CsMg6BF16 in C2/m by r2SCAN => total spin moment 0.00 μB per formula unit
Rb2TiF6 (rubidium hexafluorotitanate(IV)) in P-3m1 by r2SCAN => total spin moment 0.00 μB per formula unit
Mn2FeO4 in Imm2 by PBE+U (remark: another spin order may be lower) => total spin moment 1.00 μB per formula unit
AlNiLiI6 in R3 by r2SCAN (remark: the magnetic order is undecided) => total spin moment 2.00 μB per formula unit
Mn2WB2 in Cmmm by r2SCAN => total spin moment 3.2 μB per formula unit
K2MnF6 (dipotassium hexafluoromanganate) in P-3m1 by r2SCAN => total spin moment 0.00 μB per formula unit
Pr8CoV3O16(AsO4)4 in I-4 by r2SCAN (remark: 4f moments left out) => total spin moment 0.00 μB per formula unit
IrCaO4 in P2_1/c by HSE12s (remark: other calculations of this phase find no net moment) => total spin moment 1.00 μB per formula unit
FeCoAl4O8 in F-43m by HLE17 (remark: not the ground state) => total spin moment 6.99 μB per formula unit
HoKS2 in I4/mcm by r2SCAN+rVV10 (remark: 4f moments left out) => total spin moment 0.00 μB per formula unit
La3SrSbSe4 in Cm by r2SCAN => total spin moment 0.00 μB per formula unit
BeTaSi in P6_3/mmc by r2SCAN => total spin moment 0.00 μB per formula unit